Computed values

formula	symmetry	functional	D_calc [g/cm^3]	E_compound − E_competing phases [meV atom⁻¹]	cohesion energy [eV/atom]
sodium magnesium tin sulfide (Na₂MgSnS₄)	I4̄2m	DFT (r2SCAN)	2.54	66	3.50